Simulation summary

Formula & Symmetry & Functional & Remark & Result \\
\hline
IrGaO$_4$ & I4$_1$md, no. 109 & SevenNet-l3i5 (machine-learned potential) & - & unit cell volume (Z = 4) 257.5 Å³ \\
Ag & R$\bar{3}$m, no. 166 & r²SCAN+D4 & - & unit cell volume (hexagonal axes, 9 atoms) 153.6 Å³; volume per atom 17.07 Å³ \\
CaIrF$_6$ & R$\bar{3}$, no. 148 & r²SCAN & - & unit-cell volume (hexagonal axes, Z = 3) 358.8 Å³ \\
IrPt$_2$NiSi$_4$ & Pm, no. 6 & MACE-MPA-0 (machine-learned potential) & - & unit cell volume (8 atoms) 114.8 Å³ \\
Al$_2$STe$_2$ & Imm2, no. 44 & GGA-PBEsol & doubtful: two programs disagree under PBEsol & unit cell volume 284.5 Å³; number of formula units Z 2; volume per atom 28.45 Å³ \\
BaSrSn$_2$Te$_4$ & P2/m, no. 10 & OFR2 & - & volume of the conventional unit cell 283.9 Å³; number of formula units Z 1; volume per atom 35.49 Å³ \\
Nb$_2$OSi & C2, no. 5 & r²SCAN & - & unit cell volume 110.8 Å³; number of atoms in the cell 8 \\
Ni$_8$N & P4$_2$/mnm, no. 136 & GGA-PBEsol & - & conventional cell volume 180.7 Å³; number of atoms in the cell 18 \\
CaPd$_2$As$_2$ & I4/mmm, no. 139 & PET-OMat-S (machine-learned potential) & - & unit cell volume 194.7 Å³; number of atoms in the cell 10 \\
CdBe$_4$Te$_5$ & I$\bar{4}$, no. 82 & r²SCAN & - & unit cell volume (20 atoms) 495.2 Å³; volume per atom 24.76 Å³ \\
Co$_3$Pd & Imm2, no. 44 & GGA-PBEsol & - & cell volume (Z = 2) 92.47 Å³ \\
In$_4$SnTe$_7$ & Pmn2$_1$, no. 31 & r²SCAN+rVV10 & - & unit cell volume (Z = 2) 905.0 Å³ \\